Calculated properties

Ca2AuSi3 (Fmmm) was studied in r2SCAN, where its unit cell volume equals 1019 Å³, its number of atoms in the cell equals 48 and its volume per atom equals 21.23 Å³.
Within HSE06, Y4SnAsS2 (P2/m) is found to have a unit cell volume of 193.6 Å³ and a number of formula units Z of 1.
Nb2Ni (I4/mcm) was studied in SevenNet-0 (machine-learned potential), where its unit cell volume (Z = 4) equals 190.7 Å³ and its volume per atom equals 15.89 Å³.
Within MACE-MPA-0+D3(BJ) (machine-learned potential), Sb3Cl14Br (I4/m) is found to have a unit cell volume of 1068 Å³, a number of atoms in the cell of 36 and a volume per atom of 29.65 Å³.
Within PBEsol, Pb3Cd2Te5 (R-3m) is found to have a unit cell volume (hexagonal axes) of 921.8 Å³ and a number of atoms in the cell of 30.
Within r²SCAN+rVV10, AtI (Cmcm) is found to have a unit cell volume of 350.6 Å³, a number of formula units Z of 4 and a volume per atom of 43.83 Å³.
Pd8In3Sn (P-6m2) was studied in r2SCAN, where its unit cell volume equals 201.0 Å³, its number of atoms in the cell equals 12 and its volume per atom equals 16.75 Å³.
La (Im-3m) was studied in r²SCAN+rVV10, where its unit cell volume equals 74.86 Å³ and its number of atoms in the cell equals 2.
Within MACE-MPA-0 (machine-learned potential), CaTaNi4Pd2 (P-4m2) is found to have a unit cell volume (8 atoms) of 116.1 Å³.
RbNa3Ga4H4 (Pm) was studied in r2SCAN (remark: doubtful), where its unit cell volume equals 238.1 Å³ and its number of formula units Z equals 1.
Ta5Nb2Pt (C2/m) was studied in r2SCAN, where its unit cell volume equals 280.3 Å³, its number of formula units Z equals 2 and its volume per atom equals 17.52 Å³.
Within PET-OMAD-S (machine-learned potential), Si2CN4 (Aea2) is found to have a unit cell volume of 374.6 Å³, a number of formula units Z of 4 and a volume per atom of 13.38 Å³.
Within r2SCAN, Na2HfSeS2 (C2/m) is found to have a unit cell volume (Z = 4) of 524.9 Å³ and a volume per atom of 21.87 Å³.
Within r2SCAN, CaFeGe2 (P2_1/m) is found to have a unit cell volume of 152.7 Å³ and a number of formula units Z of 2.
Ra4VN4 (P-1) was studied in r²SCAN+rVV10, where its unit cell volume equals 436.0 Å³ and its number of atoms in the cell equals 18.
Within PBEsol, WMo3O8 (P2/m) is found to have a unit cell volume of 130.4 Å³, a number of formula units Z of 1 and a volume per atom of 10.87 Å³.
Within r2SCAN, Te2S5 (P2_12_12_1) is found to have a unit cell volume of 759.4 Å³ and a number of atoms in the cell of 28.
Within r2SCAN, WMoGeSi3 (Amm2) is found to have a unit cell volume of 165.5 Å³ and a number of formula units Z of 2.
Within PBE, MoFeP (Pnma) is found to have a unit cell volume (Z = 4) of 145.3 Å³.
Within PBE, hexagonal CdTe is found to have a unit cell volume (4 atoms) of 145.1 Å³ and a volume per atom of 36.27 Å³.
Sr2La6Mg4Ge4O23 (P1) was studied in r²SCAN+U, where its unit cell volume (Z = 1) equals 470.0 Å³ and its volume per atom equals 12.05 Å³.
chalcopyrite CuInS2 (I-42d) was studied in PBE+D3, where its unit cell volume (16 atoms) equals 336.3 Å³.
Within r2SCAN, rock salt GaAs is found to have a unit cell volume (8 atoms) of 151.5 Å³.
Within PBEsol, Cd5ZnSe4Te2 (P3m1) is found to have a unit cell volume (12 atoms) of 350.1 Å³.
Within PET-OMat-S (machine-learned potential), Sr2CoCuP2 (P-6m2) is found to have a unit cell volume (6 atoms) of 123.0 Å³ and a volume per atom of 20.50 Å³.
Within PBEsol, CaSiP2 (I-42d) is found to have a unit cell volume of 334.9 Å³, a number of formula units Z of 4 and a volume per atom of 20.93 Å³.
Within r2SCAN, HfTi2Os3Al6 (Imm2) is found to have a unit cell volume (Z = 2) of 355.7 Å³ and a volume per atom of 14.82 Å³.
Tl2Pb (P-3m1) was studied in r2SCAN, where its unit cell volume equals 91.50 Å³ and its number of formula units Z equals 1.
Mg3Sb2O8 (R-3m) was studied in PBEsol, where its unit cell volume (hexagonal axes, Z = 3) equals 466.9 Å³.
Within PBEsol, LaNbO4 (I4_1/amd) is found to have a unit cell volume (Z = 4) of 388.2 Å³.
HfSeS (P-3m1) was studied in optB88-vdW, where its unit cell volume equals 282.9 Å³ and its number of atoms in the cell equals 12.
NiAs (P-6m2) was studied in r2SCAN, where its unit cell volume equals 85.86 Å³ and its number of atoms in the cell equals 6.